Computed values

Q: What does LDA give for orthorhombic BiSbOSe2 (space group Cmc21) (remark: doubtful: it includes the strain energy of another functional's geometry)?
A: The Bi2OSe2–Sb2OSe2 mixing energy (Cmc21 endmembers as reference) is 14.71 meV/atom.